Simulation summary

When Mg2AsN3 [Cmc2_1] is calculated with DFT (PBEsol), the ε∞ (isotropic average) is 4.794, the isotropically averaged linear thermal expansion coefficient (TEC) at 300 K is 4.651 ×10⁻⁶ K⁻¹, the Grüneisen parameter at 300 K is 0.785, the molar heat capacity at constant pressure and 300 K is 105.06 J/(mol K), the S_298.15 is 87.72 J/(mol K) and the long-wavelength refractive index n∞ averaged over polarisation directions is 2.189.
When Nb5Mo4Co [P4/mmm] is calculated with r2SCAN meta-GGA, the distance to the convex hull is 25 meV per atom, the cohesive energy is 6.05 eV atom⁻¹, the electronic DOS g(EF) is 0.66 per eV per atom, the band-structure Sommerfeld coefficient γ_band is 15.6 mJ/(mol K²) and the mass per unit volume is 9.24 g cm⁻³.